Simulation summary

compound, symmetry, functional, result
EuTh2As2, #62, DFT-r2SCAN, volume of the unit cell 563.4 Å³; number of formula units Z 4
GdHfSn, #62, DFT-r2SCAN, volume of the conventional unit cell 314.0 Å³; number of formula units Z 4
Hf5SiN8, #82, DFT-PBE, unit-cell volume (28 atoms) 367.7 Å³; volume per atom 13.13 Å³
Li2CdGeS3Te, Cm, DFT-HSE06, cell volume (16 atoms) 373.5 Å³
ScAgZnAl, #216, DFT-PBEsol, cell volume (Z = 4) 265.3 Å³
2H-SiGe, -, DFT-PBE, unit-cell volume (4 atoms) 88.33 Å³
Li4Pb2S5O, #8, DFT-r2SCAN, unit cell volume (24 atoms) 497.3 Å³
ScZnSi, P-6m2, DFT-PBE, conventional cell volume (Z = 1) 49.67 Å³; volume per atom 16.56 Å³
SnSb, #194, r2SCAN+rVV10, unit cell volume (8 atoms) 281.0 Å³
Si3P4, #176, PET-OMat-S (machine-learned potential), unit cell volume (14 atoms) 304.9 Å³
Zn2NCl, P21, DFT-r2SCAN, volume of the conventional unit cell 271.0 Å³; number of formula units Z 4
Gd2CuPtAl8Ge4, #12, SevenNet-l3i5 (machine-learned potential), volume of the unit cell (Z = 2) 627.2 Å³; volume per atom 19.60 Å³
Sn4C3Ge, P3m1, DFT (LDA), unit cell volume 146.9 Å³; number of atoms in the cell 8; volume per atom 18.36 Å³
Mg2FeIr4Ge3, P-4m2, DFT-PBEsol, unit cell volume (Z = 1) 165.4 Å³
CdHgTe2, P-4m2, PET-MAD-S 1.6 (machine-learned potential), conventional cell volume (4 atoms) 141.4 Å³; volume per atom 35.35 Å³
YPt5Te, #123, r2SCAN+SOC, unit cell volume 128.7 Å³; number of formula units Z 1